First-principles data

Calculations on VMn2SbO6 (P2_1/c) with r2SCAN+U yield a net magnetisation per formula unit of 0.00 Bohr magnetons.

With DFT-PBE, we obtain for Bi3Pt2Li (Fmm2) a net magnetisation per formula unit of 0.00 Bohr magnetons.

With DFT-PBEsol, we obtain for GdPtBi (P42/mmc) (remark: another spin order may be lower) a net magnetisation per formula unit of 7.13 Bohr magnetons.

With DFT (r2SCAN), we obtain for CaLaCu4 (Immm) a net magnetisation per formula unit of 0.00 Bohr magnetons.

With r2SCAN+U, we obtain for Ce3PuO8 (Cmmm) a net magnetisation per formula unit of 4.00 Bohr magnetons.

Calculations on Tm2Ra3O6 (I4/mmm) with DFT (r2SCAN) (remark: 4f moments left out) yield a net magnetisation per formula unit of 0.00 Bohr magnetons.

With DFT (r2SCAN), we obtain for Tl2Fe3O11As2 (C2) (remark: the magnetic order is undecided) a net magnetisation per formula unit of 0.00 Bohr magnetons.

With r2SCAN+rVV10, we obtain for WBSe3 (R-3m) a net magnetisation per formula unit of 0.00 Bohr magnetons.

Calculations on PbNa4Si2Se6 (C2) with r2SCAN+rVV10 yield a net magnetisation per formula unit of 0.00 Bohr magnetons.

Calculations on YMn3Al2Ga2O12 (C2/m) with DD-RSH-CAM (remark: not the ground state) yield a net magnetisation per formula unit of 12.0 Bohr magnetons.

Calculations on MoBaO4 (Pna2_1) with r2SCAN+U yield a net magnetisation per formula unit of 0.00 Bohr magnetons.

Calculations on In3AsTe3 (Pmm2) with hybrid DFT (HSE06) yield a net magnetisation per formula unit of 0.00 Bohr magnetons.

With r2SCAN+rVV10, we obtain for PbLaOSe2 (P4/nmm) a net magnetisation per formula unit of 0.00 Bohr magnetons.

Calculations on AlRe2Ta (Fm-3m) with DFT (r2SCAN) yield a net magnetisation per formula unit of 0.00 Bohr magnetons.

With DFT (r2SCAN), we obtain for Ni4Pt2FePd (Pmmm) (remark: another spin order may be lower) a net magnetisation per formula unit of 7.48 Bohr magnetons.

With DFT-PBE, we obtain for NbV2TiO8 (Cmmm) (remark: another spin order may be lower) a net magnetisation per formula unit of 3.00 Bohr magnetons.